[r²SCAN] KMgNpCl6 in P-31c, No. 163, Np-237 Moessbauer spectrometry: isomer shift against NpAl2 (Np) = 29 mm/s
[r2SCAN+rVV10] Sr2PaNpS6 in P2_1/c, No. 14, Np-237 Moessbauer spectrometry: isomer shift against NpAl2 (Np) = 19 mm/s
[r²SCAN] CsNpBr6 in R-3m, No. 166, Np-237 Moessbauer spectrometry: isomer shift against NpAl2 (Np) = -18 mm/s
[r2SCAN+rVV10] Rb3LaNp2Te6 in C2/m, 237Np Mössbauer spectrum: isomer shift against NpAl2 (Np) = 24 mm/s
[r2SCAN+rVV10] RbNpBr6 in C2/m, 237Np Mössbauer spectrum: isomer shift against NpAl2 (Np) = -19 mm/s